Calculated properties

- Al2 Ca1 Te4 in I422, #97: PBEsol cell volume (14 atoms) 424.3 Å³
- scheelite-type sodium yttrium molybdate in I-4, #82: r2SCAN+rVV10 unit cell volume (24 atoms) 297.4 Å³
- AlGeSe in R-3m: HSE06+D3 unit cell volume (hexagonal axes) 420.1 Å³, number of atoms in the cell 18
- C$_{2}$H$_{6}$Cl$_{2}$STe in P2$_{1}$, #4: HSE06+D3 unit cell volume (24 atoms) 373.7 Å³
- Ga2 O7 Sb2 Tl2 in P-3m1, #164: r²SCAN volume of the conventional unit cell (Z = 1) 244.1 Å³, volume per atom 18.78 Å³
- Hg2 S1 Se1 Sn1 Te1 in Cmcm, #63: r²SCAN volume of the unit cell 616.1 Å³, number of atoms in the cell 24
- Hg2MnI6 in P42/nmc: r2SCAN+U+rVV10 unit cell volume (18 atoms) 716.9 Å³, volume per atom 39.83 Å³
- Hg2 K1 in Imma, #74: PBEsol conventional cell volume (Z = 4) 363.2 Å³
- clinopyroxene magnesium metagermanate: PBEsol volume of the unit cell 438.0 Å³, number of atoms in the cell 40, volume per atom 10.95 Å³
- 1T-titanium diselenide in P-3m1, #164: r2SCAN+D3(BJ) unit cell volume (3 atoms) 65.34 Å³
- Ir1 N1 Sr1 in P4/mmm, #123: rev-vdW-DF2 unit cell volume 56.40 Å³, number of formula units Z 1
- Hf1 Mo1 P3 Ta1 in R3, #146: TM cell volume V (hexagonal axes) 282.3 Å³, number of formula units Z 3